We ran HISS on TaNb3AsBi3 (Pmm2) and found that its conventional cell volume is 168.0 Å³, its number of atoms in the cell is 8 and its volume per atom is 21.00 Å³.
When AgMg (R-3m) is calculated with GGA-PBE, the unit-cell volume (hexagonal axes, 6 atoms) is 114.1 Å³.
We ran MACE-MPA-0 (machine-learned potential) on rhombohedral Zn$_4$SiGe$_3$O$_{12}$ (R3, #146) and found that its unit cell volume (hexagonal axes) is 578.7 Å³ and its number of formula units Z is 3.
When orthorhombic SnSi$_5$C$_6$ (Pmm2, #25) is calculated with GGA-PBEsol, the volume of the unit cell is 133.6 Å³ and the number of atoms in the cell is 12.
We ran GGA-PBEsol on BaCd2Sb2 (P-3m1) and found that its cell volume is 157.3 Å³, its number of atoms in the cell is 5 and its volume per atom is 31.45 Å³.
We ran r²SCAN on tetragonal SrCo$_4$Al$_2$Ge$_2$ (P4/mmm, #123) and found that its cell volume is 133.4 Å³ and its number of formula units Z is 1.
When orthorhombic Mg$_2$FeOF$_4$ (Cmcm, #63) is calculated with PBE+U, the unit cell volume (32 atoms) is 403.5 Å³.
We ran HSE on monoclinic MnPdNi$_{10}$ (C2/m, #12) (remark: doubtful: the cell isn't fully relaxed) and found that its volume of the conventional unit cell is 284.1 Å³ and its number of atoms in the cell is 24.
When monoclinic Ba$_4$PN (P2/m, #10) is calculated with MACE-MPA-0 (machine-learned potential), the volume of the conventional unit cell (Z = 1) is 254.0 Å³ and the volume per atom is 42.33 Å³.
When tetragonal AgAuAl$_2$Se$_4$ (I$\bar{4}$, #82) is calculated with PET-OMAD-S (machine-learned potential), the cell volume V (Z = 2) is 383.5 Å³.
We ran PET-OMat-S (machine-learned potential) on cubic TiAgCuAl (F$\bar{4}$3m, #216) and found that its conventional cell volume (Z = 4) is 244.5 Å³ and its volume per atom is 15.28 Å³.
We ran EAM (force field) on Fe3CoPt2 (P2/m) and found that its unit cell volume (6 atoms) is 73.43 Å³.